DFT results

| Formula | Symmetry | Method | Result |
|---|---|---|---|
| YAgOS | R-3m | DFT (r2SCAN) | mean Bader charge on silver atoms 0.39 e; mean Bader charge on yttrium atoms 2.16 e; mean Bader charge on oxygen atoms -1.44 e; mean Bader charge on sulfur atoms -1.11 e |
| C14H13NO4S | P-1, triclinic | r²SCAN+rVV10 | mean Bader charge on carbon atoms 0.12 e; mean Bader charge on hydrogen atoms 0.15 e; mean Bader charge on oxygen atoms -1.32 e; mean Bader charge on nitrogen atoms -1.37 e; mean Bader charge on sulfur atoms 3.13 e |
| La8BiSb5 | I-4, tetragonal | r²SCAN+rVV10 | mean Bader charge on lanthanum atoms 1.31 e; mean Bader charge on bismuth atoms -1.65 e; mean Bader charge on antimony atoms -1.77 e |
| Cs3YSb2Te6 | C2/m, monoclinic | r²SCAN+rVV10 | mean Bader charge on cesium atoms 0.74 e; mean Bader charge on yttrium atoms 1.87 e; mean Bader charge on antimony atoms 0.75 e; mean Bader charge on tellurium atoms -0.93 e |